tetragonal Co2IrSi3 (P4/mmm); DFT-r2SCAN; enthalpy of formation: -0.27 eV per atom
ScHSe (P-6m2); DFT-r2SCAN; E above hull: 0.0 meV/atom; cohesive energy: 4.38 eV per atom; volumetric mass density: 4.98 g/cm3
TlRhMo2O8 (P-3m1); DFT-r2SCAN; average QTAIM atomic volume of Tl: 28.3 Å^3; average QTAIM atomic volume of Rh: 11.3 Å^3; average QTAIM atomic volume of Mo: 11.7 Å^3; average QTAIM atomic volume of O: 16.9 Å^3
Mn5GaSe8 (F-43m); DFT-r2SCAN; bulk modulus B: 64 GPa
cubic MnCo (Pm-3m); DFT-r2SCAN; Mn 3d PDOS at EF (states/eV/Mn atom): 0.63; Co 3d PDOS at EF (states/eV/Co atom): 0.67
orthorhombic Sc5Zr3 (Cmmm); DFT-r2SCAN; interband contribution to ε2 at 0.5 eV: 100; interband contribution to ε2 at 0.75 eV: 51; interband contribution to ε2 at 1 eV: 39; interband contribution to ε2 at 1.25 eV: 29; interband contribution to ε2 at 1.5 eV: 22; interband contribution to ε2 at 2 eV: 15
monoclinic Sc3ZrO6 (P2_1/m), at 300 K; DFT-r2SCAN (remark: metallic, and in good metals electrons carry most of the heat; the lattice part leaves out scattering by electrons, so may be too high); κ_lat (a axis): 6.5 W/(m K); lattice contribution to the b-axis thermal conductivity: 13 W/(m K); phonon thermal conductivity parallel to c: 8.3 W/(m K)
tetragonal Zr2SiAs3 (P-4m2); DFT-r2SCAN; principal EFG component Vzz at the Zr site: -1.98 ×10²¹ V/m²; quadrupole asymmetry parameter for zirconium: 0.01; modulus of the zirconium nuclear quadrupole coupling e²Qq/h: 8.43 MHz; max. NQR freq. (Zr): 2.53 MHz; principal EFG component Vzz at the Si site: -8.05 ×10²¹ V/m²; quadrupole asymmetry parameter for silicon: 0.00